Simulation summary

A substitutional lithium impurity at the strontium site (Li_{Sr}) in rhombohedral Sr₃ZnPtO₆ in R3̄c, rhombohedral was studied in hybrid DFT (HSE06) (remark: further charges may be stable), where its acceptor level (0/−1) above E_v equals 0.49 eV and its acceptor level (0/−1) below E_c equals 3.90 eV. Within DFT (r2SCAN), hexagonal ZrNi₂Ga₃ in P6/mmm, hexagonal is found to have a R at λ = 450 nm of 46 %, a R at λ = 550 nm of 48 %, a R at λ = 633 nm of 50 % and a R at λ = 650 nm of 50 %. Within r²SCAN+D3(BJ), trigonal ordered Al₀.₂₅Ga₀.₇₅SF in P3m1, trigonal is found to have a lowest ω_opt(Γ) (< 0 if imaginary) of 71.73 cm-1. Within r²SCAN+rVV10, rock-salt TbAs(100) grown on tetragonal Bi₂O₂Te(112) is found to have a minimum distance across the interface d_min of 2.37 angstrom. chalcopyrite-type NaPN₂ (at 600 kelvin) was studied in DFT (r2SCAN), where its frequency ω at which the normalized cumulative κ_L reaches 50% equals 100 cm-1 and its frequency ω at which the normalized cumulative κ_L reaches 90% equals 439 cm-1. A gallium vacancy defect (Vac_{Ga}) in rhombohedral GaAlO₃ in R32, rhombohedral (in the growth regime where the defect forms most readily) was studied in r²SCAN with HSE06 band edges, where its formation energy E_f of the defect with charge +2 for a Fermi level at the top of the valence band equals 3.46 eV, its formation energy E_f of the defect with charge +1 for a Fermi level at the top of the valence band equals 4.55 eV, its formation energy E_f of the defect with charge -2 for a Fermi level at the top of the valence band equals 9.06 eV and its formation energy E_f of the defect with charge -3 for a Fermi level at the top of the valence band equals 11.87 eV. monoclinic Au₈Ag₃ in C2/m, monoclinic (biaxially strained by +1.5% in the (001) plane) was studied in EAM (force field), where its energy relative to the unstrained structure equals 2.714 meV/atom and its mean in-plane stress (negative in compression) equals 1.657 GPa. Within DFT (r2SCAN), orthorhombic CrCoSi in Pnma, orthorhombic is found to have a maximum sphere-projected spin moment of 2.72 μB and an energy difference E_non-AM − E_AM between the most stable non-altermagnetic and altermagnetic orders of -141 meV per magnetic atom. Na2Zn3(SeO3)4·2H2O in C2/c was studied in r²SCAN+rVV10, where its effective mass of holes at 2° to the a-axis equals 3.5 mₑ, its m_h* along b equals 4.5 mₑ and its m_h at 2° to the (001) plane normal equals 24 mₑ. triclinic La₂MgMoO₆ in P1̄, triclinic was studied in GW (G₀W₀@r²SCAN), where its calculated E_gap equals 1.57 eV. the Eu/BeTe(110) interface was studied in DFT (r2SCAN), where its interfacial energy per unit area (γ_int) equals -3.26 J/m². monoclinic GeIrF₈ in C2/c, monoclinic was studied in r²SCAN+rVV10, where its mean atomic volume equals 11.9 Å³ per atom. hexagonal Ba₃MgH₈ in P6₃mc, hexagonal was studied in r²SCAN shifted to the HSE06 gap, where its direct-transition absorption onset at α = 1 × 10⁴ cm⁻¹ equals 4.01 eV, its calculated offset of the absorption onset above the band gap equals 0.38 eV, its direct-transition absorption onset at α = 10 × 10⁴ cm⁻¹ equals 4.27 eV, its direct absorption coefficient at 589 nm equals 0.00 per μm and its photovoltaic efficiency limit of a 0.5 μm film from direct optical transitions equals 0.0 %. Within DFT (r2SCAN), monoclinic NaMgIrH₄ in P2₁/m, monoclinic is found to have a formation energy relative to the convex hull of 39 meV/atom, a cohesive energy per atom of 3.19 eV atom⁻¹, a ρ of 5.19 g/cm³ and a DFT+SOC formation energy of -0.432 eV atom⁻¹. NiAs-type RhTe(101̄0) grown on cubic CdS(110) was studied in r²SCAN+rVV10 (remark: this method failed a lab check: work of separation), where its interfacial work of separation equals 0.81 J/m². tetragonal Y₂Pd₃AlGe₄ in P4̄m2, tetragonal was studied in DFT (r2SCAN), where its ρλ along the worst axis equals 71.3 ×10⁻¹⁶ Ω m².